{"formula": "Au2GeTe3", "sg": "Imm2", "xc": "r2SCAN+rVV10", "formation energy [eV/atom]": 0.02}